formula & space group & theory & highest polar longitudinal frequency [cm-1] \\
\hline
SrAl2O(BO3)2 & R32 & r²SCAN & 1408 \\
monoclinic Fe$_{3}$MnCa$_{4}$O$_{10}$ & P2$_{1}$/c & r²SCAN+U and HSE06 & 750 \\
Mg2NiO4 & Imma & r²SCAN+U & 758 \\
tetragonal YbOBr (ytterbium oxybromide) & P4/nmm & PBEsol+U & 573 \\
O3-sodium cobalt oxide & - & r²SCAN+U & 680 \\
tetragonal SnRhSbO$_{6}$ & P4$_{2}$nm & r²SCAN & 758 \\
rhombohedral RhCdF$_{6}$ & R-3 & r²SCAN and HSE06 & 663 \\
NiV2O6 & C2/c & r²SCAN+U and HSE06 & 1044 \\
tetragonal ordered Mg$_{0.5}$Hg$_{0.5}$SiP$_{2}$ & I-4 & r²SCAN & 507 \\
DyMoO4F & P21/c & r²SCAN & 995 \\
EuMoO4F & P21/c & r²SCAN and HSE06 & 990 \\
monoclinic Gd(IO$_{3}$)$_{3}$ (gadolinium iodate) & P2$_{1}$/c & r²SCAN and HSE06 & 882 \\
monoclinic As$_{2}$SeS$_{2}$ & P2$_{1}$/c & r²SCAN and r²SCAN+rVV10 & 374 \\
LiNbF6 & R-3 & r²SCAN & 716 \\
K2C6O4Br2·2H2O & P21/c & r²SCAN and r²SCAN+rVV10 & 3685 \\
triclinic Fe$_{2}$GeO$_{5}$ & P-1 & r²SCAN+U and HSE06 & 851 \\
monoclinic La$_{3}$ONS$_{2}$ & C2/m & r²SCAN & 600 \\
triclinic LiNi(SO$_{4}$)F (lithium nickel fluorosulfate) & P-1 & r²SCAN+U and HSE06 & 1245 \\
triclinic SrB$_{4}$O$_{6}$F$_{2}$ & P-1 & r²SCAN & 1515 \\
Ti2(SO4)3 & P-1 & r²SCAN+U and HSE06 & 1288 \\
rhombohedral ordered Sn$_{0.125}$Ge$_{0.875}$Te & R3m & r²SCAN and r²SCAN+rVV10 & 181 \\
triclinic Li$_{3}$VO$_{4}$·8H$_{2}$O & P1 & r²SCAN and r²SCAN+rVV10 & 3350 \\
rhombohedral W$_{2}$Ba$_{3}$O$_{9}$ & R-3c & r²SCAN & 854 \\
tetragonal Cu$_{2}$SrO$_{4}$ & I4$_{1}$/a & r²SCAN & 682 \\